Formula & Symmetry & Method & Remark & Result \\
\hline
orthorhombic LaNaO6Zr2 & Imm2, #44 & PBEsol & - & unit cell volume 266.4 Å³; number of formula units Z 2; volume per atom 13.32 Å³ \\
tetragonal niobium monophosphide (NbP) & I4_1md, #109 & LDA & - & unit cell volume (8 atoms) 124.1 Å³; volume per atom 15.51 Å³ \\
CuPt-ordered InGaSb2 & R3m & PBE & - & unit cell volume (hexagonal axes) 399.2 Å³; number of atoms in the cell 12 \\
fluorite-type purple gold & - & PBEsol & - & unit cell volume (Z = 4) 216.3 Å³; volume per atom 18.03 Å³ \\
trigonal PbS3Sr2 & P-3m1, #164 & r2SCAN+SOC & - & unit cell volume (6 atoms) 164.2 Å³ \\
VCuCd2 & P4/mmm & N12 & not the ground state & unit cell volume 67.07 Å³; number of atoms in the cell 4; volume per atom 16.77 Å³ \\
rhombohedral CdSb2Sn & R3m, #160 & PBEsol & - & unit cell volume (hexagonal axes, Z = 3) 412.0 Å³ \\
monoclinic Cl2F2NiTl2 & C2/m, #12 & r2SCAN+U+rVV10 & - & unit cell volume (14 atoms) 292.0 Å³ \\
monoclinic Au4BiGa & C2/m, #12 & r2SCAN & - & unit cell volume (24 atoms) 510.5 Å³ \\
hexagonal MoN2Ta & P-6m2, #187 & LDA & - & unit cell volume 79.55 Å³; number of formula units Z 2 \\
rhombohedral BiPt5Y & R-3m, #166 & r2SCAN & - & unit cell volume (hexagonal axes, Z = 6) 788.8 Å³ \\
AgAs2 & I4/mcm & PBE & - & unit cell volume (12 atoms) 240.2 Å³ \\